DFT results

Within PBEsol+DMFT, rhombohedral Sn2Fe3 (R-3m, rhombohedral) (ε_biax = +3% in the (0001) plane) is found to have a largest lasting magnetic moment of any d shell in the paramagnetic regime of 1.538 Bohr magnetons, a highest instantaneous on-site magnetic moment of the d electrons of 2.208 Bohr magnetons and an effective mass enhancement of 3.710.
Within PBEsol+DMFT, Hf3Pt2NiAl3 (P-62m) is found to have a largest lasting magnetic moment of any d shell in the paramagnetic regime of 0.019 Bohr magnetons, a highest instantaneous on-site magnetic moment of the d electrons of 0.983 Bohr magnetons and an effective mass enhancement of 1.020.
Within PBEsol+DMFT, tetragonal Al3Ir8CoTi4 (P4/mmm, tetragonal) (pressurized to 8 GPa) is found to have a largest lasting magnetic moment of any d shell in the paramagnetic regime of 1.832 Bohr magnetons and a highest instantaneous on-site magnetic moment of the d electrons of 2.047 Bohr magnetons.
Within PBEsol+DMFT, substitutional arsenic on the nickel site in L10 PtNi (P4/mmm, tetragonal) (25% As-doped) is found to have a largest lasting magnetic moment of any d shell in the paramagnetic regime of 0.392 Bohr magnetons and a highest instantaneous on-site magnetic moment of the d electrons of 1.050 Bohr magnetons.
Within PBEsol+DMFT, SrNiO3 (P63mc) is found to have a largest lasting magnetic moment of any d shell in the paramagnetic regime of 0.045 Bohr magnetons and a highest instantaneous on-site magnetic moment of the d electrons of 1.181 Bohr magnetons.
Within PBEsol+DMFT, monoclinic Al5Nb (Cm, monoclinic) is found to have a largest lasting magnetic moment of any d shell in the paramagnetic regime of 0.000 Bohr magnetons, a highest instantaneous on-site magnetic moment of the d electrons of 1.736 Bohr magnetons and an effective mass enhancement of 1.043.
Within PBEsol+DMFT, orthorhombic Ni2Nb (Immm, orthorhombic) ([001], [100] shear strain component = +3.6%) is found to have a largest lasting magnetic moment of any d shell in the paramagnetic regime of 0.088 Bohr magnetons, a highest instantaneous on-site magnetic moment of the d electrons of 1.748 Bohr magnetons and an effective mass enhancement of 1.314.
Within PBEsol+DMFT, trigonal Bi2MnPb3O9 (P-3m1, trigonal) (using the Ba3MnBi2O9 cell parameters) is found to have a largest lasting magnetic moment of any d shell in the paramagnetic regime of 3.242 Bohr magnetons and a highest instantaneous on-site magnetic moment of the d electrons of 3.434 Bohr magnetons.